First-principles data

* ScBeON in Pca2$_1$, No. 29: r²SCAN conventional cell volume (Z = 4) 150.9 Å³, volume per atom 9.430 Å³
* Hg$_2$S (mercury sulfide) in Pn$\bar{3}$m, No. 224: LAK volume of the unit cell 236.2 Å³, number of formula units Z 2
* SrAuSi3 in I4mm: revPBE volume of the conventional unit cell 201.1 Å³, number of formula units Z 2
* Cu4Zn3 in R-3: r²SCAN unit cell volume (hexagonal axes) 516.2 Å³, number of formula units Z 6
* LaAuS$_2$ (lanthanum gold sulfide) in C2/m, No. 12: GGA-PBEsol volume of the unit cell 217.0 Å³, number of formula units Z 2
* BiCa$_4$S$_2$Br in I4/mmm, No. 139: r²SCAN volume of the conventional unit cell 437.3 Å³, number of atoms in the cell 16
* Nb$_2$CN in Amm2, No. 38: GGA-PBE unit cell volume (Z = 6) 267.0 Å³
* Tl$_2$TeI$_6$ in P2$_1$/c, No. 14: revTPSS unit cell volume 751.0 Å³, number of atoms in the cell 18, volume per atom 41.72 Å³
* CsCo$_2$O$_4$ (cesium cobalt oxide) in I$\bar{4}$, No. 82: r²SCAN+U unit cell volume (Z = 2) 273.0 Å³, volume per atom 19.50 Å³
* CaZn$_3$O$_4$ (calcium zinc oxide) in Amm2, No. 38: GGA-PBEsol unit cell volume (Z = 2) 217.7 Å³, volume per atom 13.61 Å³
* PdAu5InSb in Amm2: DFT-LDA unit cell volume (Z = 2) 283.4 Å³
* AlSc3O6 in Cm: GGA-PBE cell volume V 231.2 Å³, number of formula units Z 2
* Ta2Nb in I4/mmm: WC unit cell volume 106.2 Å³, number of atoms in the cell 6
* Cu2GaAlTe4 in Fmm2: r²SCAN unit-cell volume 875.2 Å³, number of formula units Z 4
* HfVN$_2$ (hafnium vanadium nitride) in P$\bar{3}$m1, No. 164: GGA-PBE unit cell volume (4 atoms) 42.84 Å³
* Tl4OF2 in I-42m: vdW-DF-cx volume of the unit cell 348.5 Å³, number of formula units Z 2